Formula	Method	Interface energy [J m⁻²]
AuCu₃ on a H-terminated diamond(110) substrate	DFT (r2SCAN)	0.18
NbSi2 on InAlAs2(001)	DFT (r2SCAN)	1.44
Ru₂Si on an O-terminated diamond(111) substrate	DFT (r2SCAN)	-2.91
Sc5Si3 on InP(001)	DFT (r2SCAN)	-0.42
V3Ge on AlGaN2(10-10)	DFT (r2SCAN)	1.81
ZrCr₂ on a c-BN(110) substrate	DFT (r2SCAN)	2.88
HfNi₂Ga on an In₂AsP(001) substrate	DFT (r2SCAN)	0.40
LaB₆ on a diamond(111) substrate	DFT (r2SCAN)	3.78
Sc3In on AlP(001)	DFT (r2SCAN)	-0.78
Hf₂Si on a Si(111) substrate, with segregated Al	DFT (r2SCAN)	0.86
YRh on a H-terminated diamond(001) substrate	DFT (r2SCAN)	1.47
ScAs on an AlGaSb₂(001) substrate	DFT (r2SCAN)	0.932
Ti on a Ge(001) substrate	DFT (r2SCAN)	-1.01
Mo₃Si on a ZnS(110) substrate	DFT (r2SCAN)	1.63
VB on a diamond(110) substrate	DFT (r2SCAN)	4.37
TiSb₂ on a 4H-SiC(0001) substrate	DFT (r2SCAN)	1.90
Er₃Si₅ on a Si(110) substrate, with segregated Ba	DFT (r2SCAN)	0.24
TaIr₃ on a Si(110) substrate	DFT (r2SCAN)	0.07
HfIr₃ on a 4H-SiC(0001) substrate	DFT (r2SCAN)	1.29
CrP₂ on an AlN(101̄0) substrate	DFT (r2SCAN)	2.59
ScSi on a Si(001) substrate, with segregated Au	DFT (r2SCAN)	0.85
ScNi₂Ga on a Ge(001) substrate	DFT (r2SCAN)	0.14
NiSi on BP(001)	DFT (r2SCAN)	1.29
Rh2Sb on 3C-SiC(001)	DFT (r2SCAN)	0.99